First-principles data

LaNiIn (space group P-62m) by r²SCAN -> vibrational entropy (50 K) 21.3 J/(mol K), vibrational entropy (100 K) 57.3 J/(mol K), vibrational entropy (200 K) 104.1 J/(mol K), vibrational entropy (298 K) 132.9 J/(mol K), vibrational entropy (600 K) 184.5 J/(mol K), vibrational entropy (1000 K) 222.6 J/(mol K)
BaCaAu2 (space group Amm2) by r²SCAN -> energy above hull 47 meV/atom, cohesive energy 3.51 eV/atom, states at Fermi level 0.65 per eV per atom, unenhanced Sommerfeld coefficient 6.16 mJ/(mol K²), density 8.01 g/cm³, formation energy with spin-orbit coupling -0.771 eV/atom
La2MnNi9 (space group P4/mmm) by r²SCAN -> energy above hull 251 meV/atom, cohesive energy 4.42 eV/atom, states at Fermi level 0.62 per eV per atom, unenhanced Sommerfeld coefficient 17.6 mJ/(mol K²), density 8.61 g/cm³
tetragonal TiVAl2 (space group P4/mmm) by r²SCAN -> energy above hull 17 meV/atom, cohesive energy 4.52 eV/atom, states at Fermi level 0.46 per eV per atom, unenhanced Sommerfeld coefficient 4.32 mJ/(mol K²), density 4.13 g/cm³
Mg5Sn6 (space group Immm) by r²SCAN -> energy above hull 152 meV/atom, cohesive energy 2.58 eV/atom, states at Fermi level 0.38 per eV per atom, unenhanced Sommerfeld coefficient 10.0 mJ/(mol K²), density 5.11 g/cm³, formation energy with spin-orbit coupling -0.023 eV/atom
Co2Ir3Al4 (space group Pmmm) by PBEsol+DMFT -> electronic heat capacity coefficient γ 128.07 mJ/(mol K²)
orthorhombic Pd14PtTe (space group Amm2) by r²SCAN -> energy above hull 46 meV/atom, cohesive energy 4.12 eV/atom, states at Fermi level 1.32 per eV per atom, unenhanced Sommerfeld coefficient 49.6 mJ/(mol K²), density 12.25 g/cm³, formation energy with spin-orbit coupling -0.038 eV/atom
tetragonal NbCo3Al2 (space group P4/mmm) by r²SCAN -> energy above hull 101 meV/atom, cohesive energy 5.02 eV/atom, states at Fermi level 0.35 per eV per atom, unenhanced Sommerfeld coefficient 4.98 mJ/(mol K²), density 7.18 g/cm³
CoCu3Al4 (space group P4/mmm) by r2SCAN, quasi-harmonic to first order, at constant pressure, with the electrons' part, if any -> heat capacity at constant pressure at 300 K by r2SCAN 185.6 J/(mol K)
orthorhombic Sc6Cu2Zn (space group Immm) by r²SCAN -> energy above hull 40 meV/atom, cohesive energy 3.91 eV/atom, states at Fermi level 0.76 per eV per atom, unenhanced Sommerfeld coefficient 16.20 mJ/(mol K²), density 4.22 g/cm³
orthorhombic Na2Mg2FeH8 (space group Pbam) by r²SCAN -> isochoric heat capacity (50 K) 25 J/(mol K), isochoric heat capacity (100 K) 70 J/(mol K), isochoric heat capacity (200 K) 126 J/(mol K), isochoric heat capacity (298 K) 165 J/(mol K), isochoric heat capacity (600 K) 243 J/(mol K), isochoric heat capacity (1000 K) 286 J/(mol K)
hexagonal MoNiRu (space group P-6m2) by PBEsol+DMFT -> electronic heat capacity coefficient γ 14.886 mJ/(mol K²)
BaCaMgZn (space group F-43m) by r²SCAN -> energy above hull 107 meV/atom, cohesive energy 1.89 eV/atom, states at Fermi level 0.80 per eV per atom, unenhanced Sommerfeld coefficient 7.60 mJ/(mol K²), density 3.39 g/cm³
tetragonal NbP (space group I41md) by r²SCAN -> mean linear thermal expansion coefficient at 300 K 5.546 10⁻⁶/K, mean Grüneisen parameter at 300 K 1.439, heat capacity at constant pressure at 300 K 43.40 J/(mol K), entropy at 298.15 K 43.10 J/(mol K)
Mn2Al (space group I4/mmm), -1% biaxial strain in the (110) plane by PBEsol+DMFT -> electronic heat capacity coefficient γ 8.955 mJ/(mol K²)
orthorhombic Ca2Co2Rh2IrB4 (space group Fmmm) by r²SCAN -> energy above hull 41 meV/atom, cohesive energy 5.66 eV/atom, states at Fermi level 0.41 per eV per atom, unenhanced Sommerfeld coefficient 10.6 mJ/(mol K²), density 7.48 g/cm³, formation energy with spin-orbit coupling -0.528 eV/atom
LaY7O12 (space group I212121) by r²SCAN -> isochoric heat capacity (50 K) 50 J/(mol K), isochoric heat capacity (100 K) 164 J/(mol K), isochoric heat capacity (200 K) 332 J/(mol K), isochoric heat capacity (298 K) 406 J/(mol K), isochoric heat capacity (600 K) 472 J/(mol K), isochoric heat capacity (1000 K) 490 J/(mol K)
tetragonal Sc2CuGa9 (space group P4/mmm) by r²SCAN -> energy above hull 80 meV/atom, cohesive energy 3.41 eV/atom, states at Fermi level 0.32 per eV per atom, unenhanced Sommerfeld coefficient 9.0 mJ/(mol K²), density 6.58 g/cm³
InH2 (space group P1) by r2SCAN+rVV10 -> energy above hull 75 meV/atom, cohesive energy 2.37 eV/atom, states at Fermi level 0.17 per eV per atom, unenhanced Sommerfeld coefficient 1.23 mJ/(mol K²), density 3.65 g/cm³
α-B2O3 (space group P3121) by r²SCAN -> isochoric heat capacity (50 K) 6.5 J/(mol K), isochoric heat capacity (100 K) 21.0 J/(mol K), isochoric heat capacity (200 K) 44.0 J/(mol K), isochoric heat capacity (298 K) 61.5 J/(mol K), isochoric heat capacity (600 K) 94.5 J/(mol K), isochoric heat capacity (1000 K) 111.5 J/(mol K); vs experiment: heat capacity = 62.93 J/(mol K) (α (hexagonal), single crystal)
monoclinic NbP2 (space group C2/m) by PBEsol+DMFT -> electronic heat capacity coefficient γ 0.300 mJ/(mol K²)
tetragonal Nb2VAuN (space group P4/mmm) by r²SCAN -> energy above hull 67 meV/atom, cohesive energy 5.80 eV/atom, states at Fermi level 0.83 per eV per atom, unenhanced Sommerfeld coefficient 9.85 mJ/(mol K²), density 10.26 g/cm³, formation energy with spin-orbit coupling -0.671 eV/atom
tetragonal Zr2Pd9Te (space group P4/mmm) by r²SCAN -> energy above hull 29 meV/atom, cohesive energy 4.85 eV/atom, states at Fermi level 0.47 per eV per atom, unenhanced Sommerfeld coefficient 13.4 mJ/(mol K²), density 10.75 g/cm³, formation energy with spin-orbit coupling -0.634 eV/atom
Mg4Pd2Au3 (space group C2/m) by r²SCAN -> energy above hull 26 meV/atom, cohesive energy 3.42 eV/atom, states at Fermi level 0.25 per eV per atom, unenhanced Sommerfeld coefficient 5.31 mJ/(mol K²), density 9.99 g/cm³, formation energy with spin-orbit coupling -0.614 eV/atom